Computed values

Within hybrid DFT (HSE06), Cu3SbS4 (space group P-43m) (P-43m ordering) is found to have a density of states within about 0.4 eV of the Fermi level of 0.122 states/eV per atom. Within BEEF-vdW, a neutral vacant oxygen site (site 2 of 2) in Zr2O (space group P-31m) (27 atoms/cell) (remark: doubtful: the average over energy may be far from the value at the Fermi level itself, and can even change the other way) is found to have a density of states within about 0.4 eV of the Fermi level of 0.549 states/eV per atom. Zirconium substituting for tantalum in TaW6Mo (space group P4/mmm) (substituted fraction x = 1/4) was studied in HISS, where its density of states within about 0.4 eV of the Fermi level equals 0.273 states/eV per atom. TaN (tantalum nitride) (space group P63/mmc) was studied in DFT (r2SCAN), where its density of states within about 0.4 eV of the Fermi level equals 0.163 states/eV per atom and its highest zone-centre vibration of the computed cell equals 682.9 cm⁻¹. Within DFT-PBEsol, fluorine substituting for oxygen in CrSnO2 (space group R-3m) (substituted fraction x = 1/14) (remark: doubtful) is found to have a density of states within about 0.4 eV of the Fermi level of 0.169 states/eV per atom. Within DFT (r2SCAN), aluminum substituting for zinc (site 1 of 2) in Mg8LaZn4 (space group I4/mmm) (substituted fraction x = 1/16) (remark: doubtful) is found to have a density of states within about 0.4 eV of the Fermi level of 0.306 states/eV per atom. Within r2SCAN+SOC, a neutral Ca-on-Au antisite (site 1 of 3) in Ca6Au5Cu (space group Cmmm) (36-atom cell) is found to have a density of states within about 0.4 eV of the Fermi level of 0.559 states/eV per atom. W3VS7Se (space group Pm) was studied in GFN1-xTB (tight binding) (remark: doubtful: it relaxed to a cell whose proportions differ from the given one's by over 8%), where its density of states within about 0.4 eV of the Fermi level equals 0.445 states/eV per atom. Within HISS, RuPtCoNi2Al3 (space group R3m) (1 + 1 superlattice) is found to have a density of states within about 0.4 eV of the Fermi level of 0.170 states/eV per atom, a spin polarisation near the Fermi level of 50.85 % and a largest spin moment on one atom of 2.295 μB. A neutral vacant scandium site (site 3 of 3) in ordered ScSe0.8S0.2 (space group Immm) (30 atoms/cell) was studied in DFT-PBEsol, where its density of states within about 0.4 eV of the Fermi level equals 0.543 states/eV per atom. Silver substituting for gold (14-fold site) in Ca3ScAu4 (space group P4/mmm) (substituted fraction x = 1/16) was studied in hybrid DFT (HSE06), where its density of states within about 0.4 eV of the Fermi level equals 0.507 states/eV per atom. Sc4SbS2 (space group Cmcm) (-4.5% biaxial strain in the (001) plane) was studied in HISS, where its density of states within about 0.4 eV of the Fermi level equals 0.371 states/eV per atom, its energy relative to the unstrained cell equals 41.69 meV/atom and its mean in-plane stress, positive in tension equals -7.489 GPa. TaMo4S10 (space group Cm) was studied in r2SCAN+D3(BJ), where its density of states within about 0.4 eV of the Fermi level equals 0.220 states/eV per atom. A neutral vacant iridium site in VMnIr2 (space group P4/mmm) (32 atoms/cell) was studied in DFT-PBEsol (remark: doubtful), where its density of states within about 0.4 eV of the Fermi level equals 0.877 states/eV per atom, its spin polarisation near the Fermi level equals -21.00 %, its net spin moment of the cell equals 13.47 μB and its largest spin moment on one atom equals 2.314 μB. Ba10LaEu (space group I4/mmm) was studied in hybrid DFT (HSE06), where its density of states within about 0.4 eV of the Fermi level equals 1.186 states/eV per atom, its spin polarisation near the Fermi level equals -2.87 % and its largest spin moment on one atom equals 7.197 μB. Cadmium substituting for indium in LaPd3In2 (space group P63/mmc) (x_Cd = 25%) was studied in r2SCAN+SOC, where its density of states within about 0.4 eV of the Fermi level equals 0.492 states/eV per atom. A neutral Hf-on-Ni antisite (site 3 of 3) in YHf2Ni9 (space group C2/m) (36-atom cell) was studied in hybrid DFT (HSE06), where its density of states within about 0.4 eV of the Fermi level equals 0.472 states/eV per atom. Pd3Pt3Ag2 (space group C2/m) was studied in BEEF-vdW, where its density of states within about 0.4 eV of the Fermi level equals 1.043 states/eV per atom. Within HSE12, Ba2Br5 (space group Ibam) is found to have a density of states within about 0.4 eV of the Fermi level of 0.153 states/eV per atom. Within DFT-PBEsol, MnCr2TaO8 (space group Cmmm) (remark: not the ground state) is found to have a density of states within about 0.4 eV of the Fermi level of 0.395 states/eV per atom, a spin polarisation near the Fermi level of 52.07 %, a shear modulus (Hill average) of 103.6 GPa, a Young's modulus (Hill average) of 270.3 GPa, a largest spin moment on one atom of 2.659 μB and a Poisson's ratio (Hill average) of 0.304. Within r2SCAN+SOC, Cd substituting for In in Pd8In2Bi (space group Cmmm) (1 in 6) is found to have a density of states within about 0.4 eV of the Fermi level of 0.458 states/eV per atom. A neutral Nb interstitial in SnZrNb2S8 (space group P2/m) (24-atom cell) was studied in optB88-vdW, where its density of states within about 0.4 eV of the Fermi level equals 0.490 states/eV per atom. La4Ni3PtSn2 (space group Cm) was studied in DFT-PBEsol, where its density of states within about 0.4 eV of the Fermi level equals 0.732 states/eV per atom and its energy of mixing from La2Ni2Sn and La2Pt2Sn in the Cmmm structure equals -5.301 meV/atom. Scandium substituting for tungsten in WTi2O6 (space group C222) (substituted fraction x = 1/4) was studied in optB88-vdW, where its density of states within about 0.4 eV of the Fermi level equals 0.335 states/eV per atom, its spin polarisation near the Fermi level equals 8.68 %, its net spin moment of the cell equals 4.02 μB and its largest spin moment on one atom equals 0.696 μB. Within DFT-PBEsol, H substituting for O (3-fold site) in SrCuO2 (space group Cmcm) (1 in 16) is found to have a density of states within about 0.4 eV of the Fermi level of 0.189 states/eV per atom. Within sX-LDA, Sr6Ag3AlSn2 (space group C2) is found to have a density of states within about 0.4 eV of the Fermi level of 0.647 states/eV per atom. Within SOGGA11, tin substituting for indium in Cu5In (space group P-62m) (substituted fraction x = 1/6) is found to have a density of states within about 0.4 eV of the Fermi level of 0.304 states/eV per atom. Ti2Ge2O7 (space group C2/m) (same cell size and shape as Ti2Si2O7) was studied in PBEsol+SOC, where its density of states within about 0.4 eV of the Fermi level equals 0.466 states/eV per atom, its largest spin moment on one atom equals 0.829 μB and its largest orbital moment on one atom, in size equals 0.015 μB.